{"formula": "Bi3Ca5", "sg": "P63/mcm, hexagonal", "xc": "r2SCAN+rVV10", "remark": "the magnetic order is undecided", "site magnetic moment (max.) [Bohr magnetons]": 0.07, "saturation magnetisation μ_0M_s [T]": 0.04, "modulus of the electron spin polarization P(EF) [%]": 20}
{"formula": "Fe4Mn3", "sg": "I4/mmm, tetragonal", "xc": "DFT (r2SCAN)", "remark": "the magnetic order is undecided", "site magnetic moment (max.) [Bohr magnetons]": 3.50, "saturation magnetisation μ_0M_s [T]": 0.50, "modulus of the electron spin polarization P(EF) [%]": 3, "E(lowest non-FM order) − E(FM) [meV per magnetic atom]": -91}
{"formula": "ZnCuThBaSi2", "sg": "P21/m, monoclinic", "xc": "DFT (r2SCAN)", "remark": "the magnetic order is undecided", "site magnetic moment (max.) [Bohr magnetons]": 0.06, "saturation magnetisation μ_0M_s [T]": 0.04, "modulus of the electron spin polarization P(EF) [%]": 6}
{"formula": "CoLaGe", "sg": "P4/nmm, tetragonal", "xc": "revTPSS", "remark": "the magnetic order is undecided", "site magnetic moment (max.) [Bohr magnetons]": 0.53, "saturation magnetisation μ_0M_s [T]": 0.08, "modulus of the electron spin polarization P(EF) [%]": 14, "E(lowest non-FM order) − E(FM) [meV per magnetic atom]": 1}
{"formula": "SnMn6Po4", "sg": "I4/mmm, tetragonal", "xc": "r2SCAN+rVV10", "site magnetic moment (max.) [Bohr magnetons]": 4.29, "saturation magnetisation μ_0M_s [T]": 0.00, "E(lowest non-FM order) − E(FM) [meV per magnetic atom]": -285}
{"formula": "Y2Ge", "sg": "Pnma, orthorhombic", "xc": "r2SCAN+rVV10", "site magnetic moment (max.) [Bohr magnetons]": 0.40, "saturation magnetisation μ_0M_s [T]": 0.28, "modulus of the electron spin polarization P(EF) [%]": 3, "E(lowest non-FM order) − E(FM) [meV per magnetic atom]": 19}
{"formula": "Ca2MnGaO5", "sg": "Ima2", "xc": "DFT (r2SCAN)", "remark": "the magnetic order is undecided", "site magnetic moment (max.) [Bohr magnetons]": 3.29, "saturation magnetisation μ_0M_s [T]": 0.42, "modulus of the electron spin polarization P(EF) [%]": 100, "E(lowest non-FM order) − E(FM) [meV per magnetic atom]": 9}
{"formula": "CoMn5N2", "sg": "Cmmm, orthorhombic", "xc": "DFT (r2SCAN)", "site magnetic moment (max.) [Bohr magnetons]": 3.23, "saturation magnetisation μ_0M_s [T]": 0.00, "modulus of the electron spin polarization P(EF) [%]": 0.00, "E(lowest non-FM order) − E(FM) [meV per magnetic atom]": -95}
{"formula": "TiHfAs", "sg": "Pnma, orthorhombic", "xc": "DFT (r2SCAN)", "remark": "the magnetic order is undecided", "site magnetic moment (max.) [Bohr magnetons]": 0.29, "saturation magnetisation μ_0M_s [T]": 0.00, "modulus of the electron spin polarization P(EF) [%]": 0.00, "E(lowest non-FM order) − E(FM) [meV per magnetic atom]": -1}
{"formula": "Zn3Fe3As4", "sg": "C2/m, monoclinic", "xc": "r2SCAN+rVV10", "site magnetic moment (max.) [Bohr magnetons]": 2.72, "saturation magnetisation μ_0M_s [T]": 0.00, "modulus of the electron spin polarization P(EF) [%]": 0.00, "E(lowest non-FM order) − E(FM) [meV per magnetic atom]": -14}
{"formula": "Co3RhPt2", "sg": "R32", "xc": "DFT (r2SCAN)", "site magnetic moment (max.) [Bohr magnetons]": 2.16, "saturation magnetisation μ_0M_s [T]": 1.12, "modulus of the electron spin polarization P(EF) [%]": 56, "E(lowest non-FM order) − E(FM) [meV per magnetic atom]": 147}
{"formula": "OsZnSr2O6 double perovskite", "xc": "DFT (r2SCAN)", "site magnetic moment (max.) [Bohr magnetons]": 0.90, "saturation magnetisation μ_0M_s [T]": 0.19, "modulus of the electron spin polarization P(EF) [%]": 100, "E(lowest non-FM order) − E(FM) [meV per magnetic atom]": 29}
{"formula": "V2FeGe", "sg": "Ama2", "xc": "DFT (r2SCAN)", "site magnetic moment (max.) [Bohr magnetons]": 2.11, "saturation magnetisation μ_0M_s [T]": 0.00, "modulus of the electron spin polarization P(EF) [%]": 0.00, "E(lowest non-FM order) − E(FM) [meV per magnetic atom]": -36}
{"formula": "Hf2TiO5", "sg": "P-1", "xc": "r2SCAN+U", "site magnetic moment (max.) [Bohr magnetons]": 1.20, "saturation magnetisation μ_0M_s [T]": 0.00, "E(lowest non-FM order) − E(FM) [meV per magnetic atom]": -46}
{"formula": "Ni2Cs3F7", "sg": "I4/mmm, tetragonal", "xc": "r2SCAN+U", "site magnetic moment (max.) [Bohr magnetons]": 1.74, "saturation magnetisation μ_0M_s [T]": 0.00, "E(lowest non-FM order) − E(FM) [meV per magnetic atom]": -42}
{"formula": "Al2FeAc3O9", "sg": "P-3m1, trigonal", "xc": "r2SCAN+U", "site magnetic moment (max.) [Bohr magnetons]": 3.99, "saturation magnetisation μ_0M_s [T]": 0.00, "E(lowest non-FM order) − E(FM) [meV per magnetic atom]": -9}